Computed values

We ran r2SCAN meta-GGA on BaMnO2Se (space group Cmcm) and found that its u_rms(O) along a at 298 K is 0.081 Å, its √⟨u_b²⟩ of O at 298 K is 0.142 Å, its u_rms,∥c(O, 298 K) is 0.090 Å, its u_rms(Se) along a at 298 K is 0.103 Å, its √⟨u_b²⟩ of Se at 298 K is 0.109 Å and its u_rms,∥c(Se, 298 K) is 0.128 Å. We ran r2SCAN+SOC on Ag2MnAsS4 (space group I-4) and found that its magnetic polarization J (spin only) is 0.26 T. When tetragonal Nb3B2(100)/antiperovskite Ti3AlC(111) is calculated with r2SCAN+rVV10, the work of separation is 4.49 J m-2, the d_min (film–substrate) is 1.56 Å and the contact potential difference Φ(Nb3B2) − Φ(Ti3AlC) is -1.52 eV. We ran PET-MAD-S 1.6 (machine-learned potential) on IrRhZnGa (space group F-43m, cubic) and found that its longitudinal acoustic velocity (polycrystalline average) is 4.947 km/s, its shear sound speed (polycrystalline) is 2.688 km/s and its θD from the mean sound velocity is 375.1 K. We ran r2SCAN+rVV10 with HSE06 band edges on cubic InP(110)/rhombohedral NdAlO3(10-14), lattice match 2 (remark: 4f levels left out) and found that its barrier height for holes going from InP to NdAlO3 is 2.73 eV and its barrier height for electrons going from NdAlO3 to InP is -1.57 eV. We ran r2SCAN+rVV10 shifted to the HSE06 gap on Ba4Tb2Cd3S10 (space group Cmc21, orthorhombic) (remark: 4f levels left out) and found that its energy at which direct absorption first reaches 1 per micrometre is 3.01 eV, its calculated absorption edge offset above Eg is 0.31 eV, its energy at which direct absorption first reaches 10 per micrometre is 3.76 eV, its optical absorption coefficient for vertical transitions at a wavelength of 589 nm is 0.00 per μm and its η_max of an ideal 0.5 μm thick solar cell (direct transitions only) is 4.2 %. When PdCo2Sn4 (space group C2/m, monoclinic) is calculated with DFT (PBEsol), the near-Fermi-level density of states (DOS, window half-width ≈ 0.2 eV) is 0.652 states/eV per atom, the VRH shear modulus G is 52.63 GPa, the modulus of elasticity (Hill average) is 137.8 GPa, the isotropic Poisson ratio (VRH) is 0.309, the longitudinal acoustic velocity (polycrystalline average) is 4.577 km/s and the shear sound speed (polycrystalline) is 2.404 km/s. When a Na(110)/NiGe(210) stack is calculated with r2SCAN+rVV10, the work of separation is 1.53 J m-2, the Wad (capped at 2γ_metal) is 0.53 J m-2, the wetting angle θ is 0 ° and the interfacial distance is 1.67 Å. When AgIn2AsTe2 (space group I-4m2, tetragonal) is calculated with r2SCAN+SOC (remark: The undoped crystal's own electrons and holes change the coefficient by 10 μV/K or more up to 10¹⁹ per cm³ at 300 K, up to 10¹⁹ at 600 K and up to 10²⁰ at 900 K, and the second set's often at heavier doping and lower temperature too. Those values, of which some even have their sign reversed, hang on the gap, and on giving electrons and holes the same relaxation time. r2SCAN usually makes a gap too narrow. HSE06 gives these bands a gap of 0.34 eV), the intrinsic carrier conc. (T = 300 K) is 3.2e+17 cm^-3, the intrinsic carrier conc. (T = 600 K) is 2e+18 cm^-3 and the intrinsic carrier conc. (T = 900 K) is 6e+18 cm^-3. We ran r2SCAN meta-GGA on ScHf2Zr3N6 (space group C2/m) and found that its reflectivity (450 nm) is 71 %, its reflectivity (550 nm) is 89 %, its reflectivity (633 nm) is 92 % and its reflectivity (650 nm) is 92 %. We ran r2SCAN meta-GGA on La6NiRu2 (space group C2/m) and found that its plasma energy is 2.71 eV, its root mean square (RMS) electron velocity on the Fermi surface is 3.19 ×10⁵ m/s, its interconnect figure of merit ρλ is 23.1 ×10⁻¹⁶ Ω m², its minimum plasma frequency is 2.14 eV, its maximum plasma frequency is 3.01 eV and its resistivity–mean free path product along the best axis is 19.1 ×10⁻¹⁶ Ω m². When tricobalt tellurate (space group R3, rhombohedral) is calculated with HSE06 hybrid DFT, the calculated bandgap is 2.71 eV. When Ge2SO3 (space group Cm) is calculated with r2SCAN+rVV10, the avg. distance from S to its 3 NNs is 2.299 Å and the avg. distance from O to its 3 NNs is 1.949 Å. When cubic CaF2(111)/hexagonal MoS2(0001) is calculated with r2SCAN+rVV10 with HSE06 band edges, the barrier height for holes going from CaF2 to MoS2 is -4.16 eV and the barrier height for electrons going from MoS2 to CaF2 is 3.88 eV. When NaBiCd2F8 (space group I4/mmm, tetragonal) is calculated with r2SCAN meta-GGA, the energy above the convex hull is 4 meV atom⁻¹, the cohesive energy is 3.67 eV atom⁻¹, the crystal density is 6.23 g/cm³ and the SOC-corrected formation energy is -2.572 eV atom⁻¹. We ran HSE06+SOC on Ca5Al2Sb6 (space group Pbam, orthorhombic) and found that its intrinsic thermopower at 300 K is -120 uV/K, its intrinsic thermopower at 600 K is -28 uV/K and its intrinsic thermopower at 900 K is 15 uV/K.